Simulation summary

[PET-OMAD-S (machine-learned potential)] SrZnSi3 (I4mm): unit cell volume = 187.8 Å³, number of atoms in the cell = 10
[SCAN+rVV10] Pt1 S3 Se3 Ta2 (No. 156): unit cell volume (Z = 1) = 187.4 Å³, volume per atom = 20.83 Å³
[HSE06 hybrid DFT] In1 O4 Ru1 (No. 13) (remark: not the ground state): unit cell volume = 138.7 Å³, number of atoms in the cell = 12
[PET-OMAD-S+D3(BJ) (machine-learned potential)] ordered In₀.₅Ga₀.₅P₀.₅Sb₀.₅ (No. 156): unit cell volume = 103.9 Å³, number of atoms in the cell = 4, volume per atom = 25.98 Å³
[LAK] Cu2 Ge2 Y1 (No. 139): volume of the conventional unit cell = 173.4 Å³, number of atoms in the cell = 10
[r2SCAN meta-GGA] NiCd (P4/mmm): conventional cell volume (2 atoms) = 29.30 Å³
[r2SCAN meta-GGA] BaRh2B2 (I4/mmm): unit cell volume = 175.0 Å³, number of formula units Z = 2
[r2SCAN meta-GGA] Ba2 Pt1 Sr2 (No. 123): conventional cell volume = 243.9 Å³, number of atoms in the cell = 5